Computed values

* Mg32InBi26 (space group P-31m): r2SCAN+rVV10 net magnetic moment 0.00 μB/formula unit
* 1T-VCl2: GGA-PBEsol (remark: not the ground state) net magnetic moment 3.0 μB/formula unit